Calculated properties

With r2SCAN, we obtain for rhombohedral Cu7IrNi14Co18 (R3m, rhombohedral) a unit cell volume (hexagonal axes, 120 atoms) of 1302 Å³.

Calculations on orthorhombic ZnSnPbSe3 (Imm2, orthorhombic) with r2SCAN yield a unit cell volume of 306.6 Å³ and a number of atoms in the cell of 12.

Calculations on monoclinic HfO2 with PET-OMAD-S (machine-learned potential) yield a unit cell volume (12 atoms) of 135.9 Å³.

Calculations on MgO with r2SCAN+rVV10 yield a unit cell volume of 73.38 Å³ and a number of formula units Z of 4.

Calculations on orthorhombic CuSrBaLiO4 (Pmmm, orthorhombic) with optB88-vdW yield a unit cell volume (Z = 1) of 116.2 Å³ and a volume per atom of 14.52 Å³.

Calculations on tetragonal TcMoThGe2 (I-4m2, tetragonal) with PBEsol yield a unit cell volume (10 atoms) of 185.2 Å³ and a volume per atom of 18.52 Å³.

With r2SCAN, we obtain for rhombohedral Sn3CdAu (R3m, rhombohedral) a unit cell volume (hexagonal axes, 15 atoms) of 429.8 Å³.

Calculations on orthorhombic VTi2WO8 (Cmmm, orthorhombic) with PBEsol (remark: not the ground state) yield a unit cell volume (24 atoms) of 251.8 Å³ and a volume per atom of 10.49 Å³.

Calculations on monoclinic Ir2Ru3La8 (C2/m, monoclinic) with r2SCAN yield a unit cell volume (Z = 2) of 782.1 Å³ and a volume per atom of 30.08 Å³.

With r2SCAN+U, we obtain for Ag2HfVO5 (Pna21) a unit cell volume of 484.9 Å³, a number of formula units Z of 4 and a volume per atom of 13.47 Å³.

Calculations on orthorhombic TaY2P3O (Immm, orthorhombic) with PBEsol yield a unit cell volume of 270.1 Å³ and a number of atoms in the cell of 14.

Calculations on monoclinic KC2N2I (C2/m, monoclinic) with r2SCAN yield a unit cell volume (Z = 2) of 302.2 Å³.

Calculations on cubic BiK3 with PBEsol yield a unit cell volume (Z = 4) of 625.4 Å³.

Calculations on Ga5P3Sb2 (I-4m2) with r2SCAN yield a unit cell volume of 468.4 Å³, a number of formula units Z of 2 and a volume per atom of 23.42 Å³.

With rVV10, we obtain for W2MoS6 (Cm) a unit cell volume of 333.7 Å³ and a number of atoms in the cell of 18.

With PBEsol, we obtain for orthorhombic BiMg2KRbSb (Aem2, orthorhombic) a unit cell volume of 1596 Å³ and a number of atoms in the cell of 48.

With vdW-DF3-opt2, we obtain for rhombohedral NiBaF6 (R-3m, rhombohedral) a unit cell volume (hexagonal axes) of 324.0 Å³, a number of atoms in the cell of 24 and a volume per atom of 13.50 Å³.

With r2SCAN, we obtain for rhombohedral Al2CaSb2 (R-3m, rhombohedral) a unit cell volume (hexagonal axes) of 428.6 Å³ and a number of atoms in the cell of 15.

Calculations on tetragonal AlNi4Co2Ge5 (I4/mmm, tetragonal) with PBEsol yield a unit cell volume (Z = 2) of 290.0 Å³.

With SevenNet-0 (machine-learned potential), we obtain for hexagonal SrFCl (P6_3/mmc, hexagonal) a unit cell volume (Z = 2) of 129.5 Å³.

With PET-OMat-S (machine-learned potential), we obtain for tetragonal InZn2Hf3 (P4/mmm, tetragonal) a unit cell volume of 115.7 Å³ and a number of formula units Z of 1.

Calculations on rhombohedral Si2Ge3 (R3m, rhombohedral) with Tersoff (force field) yield a unit cell volume (hexagonal axes) of 646.1 Å³ and a number of formula units Z of 6.

Calculations on rhombohedral TaInMn2O6 (R3, rhombohedral) with r2SCANh yield a unit cell volume (hexagonal axes) of 352.8 Å³ and a number of atoms in the cell of 30.

With r2SCAN, we obtain for tetragonal BiAsO4 (I4_1/amd, tetragonal) a unit cell volume of 341.8 Å³ and a number of atoms in the cell of 24.

Calculations on W4Ag (I4/mmm) with EAM (force field) yield a unit cell volume of 163.9 Å³ and a number of formula units Z of 2.

With TPSS, we obtain for tetragonal PbSnSe2 (P4/mmm, tetragonal) a unit cell volume (Z = 1) of 114.6 Å³.

Calculations on trigonal EuMg2As2 (P-3m1, trigonal) with PET-OMat-S (machine-learned potential) yield a unit cell volume of 123.0 Å³, a number of formula units Z of 1 and a volume per atom of 24.59 Å³.

Calculations on tetragonal PtPd5Cr2 (I4/mmm, tetragonal) with PBEsol (remark: not the ground state) yield a unit cell volume of 225.8 Å³ and a number of atoms in the cell of 16.

Calculations on monoclinic ordered Ba0.5Sr0.5TiO3 (Cm, monoclinic) with r2SCAN yield a unit cell volume (20 atoms) of 249.4 Å³.

Calculations on BaAg2HfO4 (C2/m) with MACE-MPA-0 (machine-learned potential) yield a unit cell volume of 296.8 Å³ and a number of formula units Z of 2.

Calculations on BeCdSnSiP4 (I-4) with PBEsol yield a unit cell volume of 326.3 Å³ and a number of atoms in the cell of 16.

Calculations on tetragonal Pd4La2Ge3As (P4mm, tetragonal) with r2SCAN yield a unit cell volume (Z = 1) of 194.9 Å³.